Computed values

MACE-MPA-0 (machine-learned potential) run on Ge₃Si₃N₈ in Cc, monoclinic finished: unit cell volume = 654.3 Å³, number of formula units Z = 4, volume per atom = 11.68 Å³
GGA-PBE run on HgS in P63mc finished: unit cell volume = 216.7 Å³, number of formula units Z = 4
GGA-PBE run on wurtzite MgS in P63mc finished: unit cell volume (4 atoms) = 92.15 Å³, volume per atom = 23.04 Å³
r2SCAN+rVV10 run on Pb₂CdS₂Se in P1, triclinic finished: unit cell volume (6 atoms) = 156.4 Å³, volume per atom = 26.07 Å³
GGA-PBEsol run on NaLiFe₂P₂ in P4mm, tetragonal finished: unit cell volume = 88.40 Å³, number of formula units Z = 1
GGA-PBEsol run on PbZnS2 in P3m1 finished: unit cell volume = 101.6 Å³, number of formula units Z = 1, volume per atom = 25.39 Å³
r²SCAN run on ordered Zr₀.₅Ti₁.₅Ni₂InSb in C2, monoclinic finished: unit cell volume (24 atoms) = 423.6 Å³
GGA-PBEsol run on calcium tungsten oxide in I4₁/a, tetragonal finished: unit cell volume (24 atoms) = 307.0 Å³
PET-OMat-S+D3(BJ) (machine-learned potential) run on 3R-molybdenum(IV) sulfide finished: unit cell volume (hexagonal axes) = 157.1 Å³, number of formula units Z = 3
LDA run on Y2Se3 in P21/m finished: unit cell volume (Z = 2) = 270.0 Å³
GGA-PBEsol run on Ta₃Mo₅ in Pmmm, orthorhombic finished: unit cell volume (Z = 1) = 128.4 Å³
r²SCAN run on Be₂GeTiP₄ in I4̄, tetragonal finished: unit cell volume (Z = 2) = 290.0 Å³
r2SCAN+D3(BJ) run on Ca₂Al₂S₂Se₃ in P3̄m1, trigonal finished: unit cell volume = 220.5 Å³, number of formula units Z = 1, volume per atom = 24.50 Å³
r2SCAN0 run on Ca₂₃MnHf₄O₃₂ in Cmmm, orthorhombic finished: unit cell volume (120 atoms) = 1703 Å³
PBE+D3(BJ) run on Al₄Se₃S in P3m1, trigonal (remark: doubtful) finished: unit cell volume = 190.4 Å³, number of formula units Z = 1
SevenNet-0 (machine-learned potential) run on InGaAlSb3 in Cm finished: unit cell volume (Z = 2) = 333.3 Å³